Simulation summary

* Nb4AuC2S (space group P-6m2): r2SCAN meta-GGA shear modulus μ 97.4 GPa, modulus of elasticity in tension 252 GPa, Poisson's ratio (μ) 0.29, crystal density 9.02 g/cm^3, bulk modulus B 202 GPa, universal anisotropy factor AU 0.22
* K2PrCl5 (space group Pnma): r2SCAN+rVV10 average volume per atom 27.1 Å³ per atom
* Pnnm CrB4(100)/Pnna BiTaO4(010) junction: r2SCAN+rVV10 shortest distance across the interface 1.78 Å, dipole potential step across the interface 0.668 eV
* LaYAs2 (space group R-3m): r2SCAN+rVV10 volume-specific absorption cross-section σ_abs/V of a small sphere in H₂O (400–700 nm) 11 μm²/μm³, volume-specific absorption cross-section σ_abs/V of a small sphere in H₂O (700–1350 nm) 4.3 μm²/μm³